Simulation summary

| compound | space group | theory | result |
|---|---|---|---|
| IrPTe | Pbca, #61 | PET-MAD-S 1.6 (machine-learned potential) | conventional cell volume (Z = 8) 455.0 Å³ |
| TaHfSe2Te2 | Pm, #6 | PBE+D3(BJ) | conventional cell volume 146.8 Å³; number of atoms in the cell 6; volume per atom 24.47 Å³ |
| CaIrGe2 | Cmcm | DFT (r2SCAN) | conventional cell volume 304.5 Å³; number of atoms in the cell 16; volume per atom 19.03 Å³ |
| InGaN2 | P3m1 | DFT-PBE | conventional cell volume (16 atoms) 222.5 Å³ |
| BiCuF8 | P-1 | HSE06+D3 | conventional cell volume (Z = 2) 296.0 Å³ |
| Pd5Pt3Si8 | Pm, #6 | SevenNet-l3i5 (machine-learned potential) | conventional cell volume (Z = 1) 244.4 Å³ |
| AlBN2 | P-4m2 | PBE+D4 | conventional cell volume 32.05 Å³; number of atoms in the cell 4 |
| Mo3WSe8 | P-6m2, #187 | rev-vdW-DF2 | conventional cell volume 246.3 Å³; number of formula units Z 1 |
| CsIrSe2 | P-3m1 | DFT (r2SCAN) | conventional cell volume (Z = 1) 103.4 Å³ |
| Zn2CdO3 | Cmc21, #36 | MACE-MPA-0 (machine-learned potential) | conventional cell volume 329.3 Å³; number of atoms in the cell 24 |
| Ta9RbC9 | P4/mmm, #123 | DFT (r2SCAN) | conventional cell volume (Z = 1) 240.2 Å³ |
| Ga3InTe2Se2 | P3m1, #156 | PBE+D3(BJ) | conventional cell volume 227.7 Å³; number of formula units Z 1; volume per atom 28.46 Å³ |